BLYP run on La5NS4 (space group No. 166) (remark: doubtful: it includes the strain energy of another functional's geometry) finished: ΔHf = -2.0 eV atom⁻¹
HSE06 hybrid DFT run on non-crystalline silicon-nitrogen-oxygen (36.4 at.% Si, 18.2 at.% N and 45.5 at.% O), As incorporated on the Si site, mean over sites (remark: this method missed its lab check in oxides; a learned potential made the glass; HSE06 spreads holes too much in silica; often inside a band) finished: vertical transition level (0 → +1) relative to the valence band maximum = -0.01 eV, vertical CTL (0 → +1) depth from the CBM = 5.47 eV
PET-OMat-S (machine-learned potential) run on ZnCoFeSi (space group No. 51), 2 + 2 superlattice finished: B0 = 175 GPa
r2SCAN meta-GGA run on Hf2Pt3 (space group I4/mmm) (remark: metallic, and in good metals electrons carry most of the heat) finished: ratio of bulk to shear moduli (K/G) = 2.91, longitudinal elastic wave velocity (vl) = 4.07 km/s, shear sound velocity = 1.97 km/s, average sound velocity = 2.22 km/s, Debye temperature TD = 254 K, theoretical minimum κL = 0.66 W m⁻¹ K⁻¹
HSE06 hybrid DFT run on hexagonal La2O3 (space group No. 164), pair made of Ge incorporated on the La sublattice and an O interstitial (remark: some electrons of Ge_La–O_i(-5) may be the host's own; the host may rearrange around Ge_La–O_i(-5)) finished: net magnetic moment of the defect with charge -5 = 0 μB
PET-MAD-S 1.6+D3(BJ) (machine-learned potential) run on AlLiS2 (space group No. 115) finished: lowest ω_opt(Γ) (< 0 if imaginary) = 148.7 1/cm
r²SCAN+rVV10 run on SnAu2CdTe2Se2 (space group No. 5) finished: largest principal effective mass of holes = 1.59 m₀, energy separation between the highest and second-highest valence bands at the VBM k-point = 0.61 eV, minimum energy spacing between the highest and second-highest valence bands near the band edge = 0.24 eV, absolute VBM offset between spin channels = 0.00 eV
r²SCAN with HSE06 band edges run on Rh3Pa3Sb4 (space group No. 220), interstitial H finished: zero-phonon line energy E_ZPL for capture of a hole by the defect with charge 0 = 0.62 eV, relaxation energy for hole capture in charge state 0 = 0.06 eV, free-to-bound emission peak (radiative hole capture, initial q = 0) = 0.56 eV, 300 K emission peak width (FWHM) for capture of a VBM hole by the 0 charge state = 0.13 eV
r²SCAN+rVV10 run on Tl3CeU2Se6 (space group C2/m) finished: U 6d PDOS per atom integrated over occupied states = 2.0, U 5f PDOS per atom integrated over occupied states = 3.1, DOS-weighted average of E − E_VBM over occupied U 5f states = -0.37 eV, Se 4p PDOS per atom integrated over occupied states = 4.5, DOS-weighted average of E − E_VBM over occupied Se 4p states = -3.34 eV
HSE06 hybrid DFT run on Cd2Pb4Se5Te (space group No. 164) (remark: without LO-TO splitting) finished: highest Γ-point phonon frequency = 156 1/cm
r²SCAN+U run on CoBaO2 (space group No. 152) finished: vib. free energy (50 K) = 45 meV per atom, vib. free energy (100 K) = 42 meV per atom, vib. free energy (200 K) = 26 meV per atom, vib. free energy (298 K) = 1 meV per atom, vib. free energy (600 K) = -116 meV per atom, vib. free energy (1000 K) = -329 meV per atom
HSE06 hybrid DFT run on LaPO (space group No. 63) finished: computed VBM–CBM gap = 0.0 eV
HSE06 hybrid DFT run on C12H12CdCl2N2O2 (space group No. 2), vacancy on the H sublattice, site 2i at 0.08 0.91 0.7 finished: transition level ε(+1/0) measured from the VBM = 2.50 eV, transition level ε(+1/0) measured down from the CBM = 1.14 eV, transition level ε(0/−1) measured from the VBM = 2.58 eV, transition level ε(0/−1) measured down from the CBM = 1.07 eV
r2SCAN meta-GGA run on FeNiB2 (space group I41md) finished: modulus of elasticity in shear = 143 GPa, modulus of elasticity in tension = 359 GPa
a learned potential, on a structure that the potential relaxed and DFT didn't run on GeOsSe (space group No. 31) finished: mean atomic volume of the structure optimised with a machine-learned potential and not with DFT = 17.15 A^3/atom, energy of formation ΔEf from a machine-learned interatomic potential at the geometry optimized with that potential rather than DFT = -0.193 eV atom⁻¹, MLIP energy above competing phases (MLIP-relaxed structure, no DFT relaxation) = 11 meV per atom
r²SCAN+rVV10 with HSE06 band edges run on SnBa3P3 (space group No. 14), vacancy on the P sublattice, site 4e at 0.34 0.03 0.08, in the growth that favours it most finished: ΔEf(q = +1) with the Fermi energy at the VBM = 0.12 eV